{"compound": "monoclinic GeLaTe3", "space_group": "P2_1/c, no. 14", "method": "r2SCAN+rVV10", "ΔE_hull [meV atom⁻¹]": 39, "cohesive energy per atom [eV per atom]": 4.13, "ρ_calc [g/cc]": 6.05, "ΔHf (incl. SOC) [eV per atom]": -0.967}
{"compound": "MoBr6", "space_group": "P-31m", "system": "at 1.5 GPa", "method": "r2SCAN+D3(BJ)", "unit-cell parameter a [angstrom]": 6.194, "unit-cell parameter c [angstrom]": 5.674, "ρ_calc [g/cc]": 5.067, "mean nearest-neighbour (NN) spacing [angstrom]": 2.455, "minimum first-shell coordination distance d_min of Br [angstrom]": 2.455, "longest Br bond length in the first coordination shell [angstrom]": 2.455}
{"compound": "rhombohedral Mo2Nb3Ta2", "space_group": "R-3m, no. 166", "method": "r²SCAN", "average atomic basin volume of tantalum from Bader analysis [Å³]": 17.4, "average atomic basin volume of niobium from Bader analysis [Å³]": 16.2, "average atomic basin volume of molybdenum from Bader analysis [Å³]": 18.7}
{"compound": "film of cubic CdS (110) on CdSnAs2 (110)", "method": "r2SCAN+rVV10", "work of separation [J m-2]": 1.15, "smallest cross-interface atomic separation [angstrom]": 2.54, "dipole-induced potential shift at the interface [eV]": 0.221}
{"compound": "tetragonal As3InLa2Ni4", "space_group": "P-4m2, no. 115", "method": "r²SCAN", "ε1 at 633 nm": 2.4, "Im(ε) at 633 nm": 16}
{"compound": "monoclinic CrGeS3Tl", "space_group": "P2_1/m, no. 11", "method": "r²SCAN", "magnetic moment per atom [Bohr magnetons per atom]": 0.5}
{"compound": "orthorhombic IrNiPt2", "space_group": "Cmmm, no. 65", "method": "r²SCAN", "magnetic moment per atom [Bohr magnetons per atom]": 0.4}
{"compound": "orthorhombic neodymium oxytungstate", "space_group": "P2_12_12_1, no. 19", "method": "r²SCAN", "maximum thickness-shear-mode (TSM) coupling coefficient k² [%]": 1.2, "maximum e31,f of a clamped film [C m⁻²]": 0.64, "max. energy harvesting FoM [GPa]": 2.6}
{"compound": "La2Cu3InSn4", "space_group": "P-4m2", "method": "r²SCAN", "D(EF) [per eV per atom]": 0.16}
{"compound": "interface between B0.6Al0.4O1.5 and SiGe", "method": "r²SCAN", "remark": "a learned potential made the glass; this method failed its lab check", "insulator density [g/cc]": 2.106, "gate dielectric optical permittivity ε_opt": 2.210}
{"compound": "orthorhombic Be2S3Zn", "space_group": "Fdd2, no. 43", "system": "(1 3 2) face, Be2S3Zn termination above Be2S3Zn, from the bulk band edges", "method": "r²SCAN", "surface ionisation energy [eV]": 6.6}
{"compound": "tetragonal strontium aluminum niobate", "space_group": "P4/mmm, no. 123", "system": "uniaxial [001] strain of -1%", "method": "HSE", "⟨ε⊥⟩ [%]": 0.232}
{"compound": "monoclinic CrMn2Se6", "space_group": "C2/m, no. 12", "method": "r2SCAN+rVV10", "Bader partial charge averaged over Mn sites [e]": 1.13, "Bader partial charge averaged over Cr sites [e]": 1.22, "Bader partial charge averaged over Se sites [e]": -0.58}
{"compound": "monoclinic Ag3PtSr3", "space_group": "C2/m, no. 12", "method": "r²SCAN", "DOS at EF with SOC [per eV per atom]": 0.41}
{"compound": "LiNdP4N8", "space_group": "Pnma", "method": "r²SCAN", "bulk elastic modulus [GPa]": 164}
{"compound": "tetragonal Nb4PtTa4", "space_group": "I4/mmm, no. 139", "method": "r²SCAN", "absolute value of eQV_zz/h at the niobium nucleus [MHz]": 40.0, "max. NQR freq. (Nb) [MHz]": 6.66}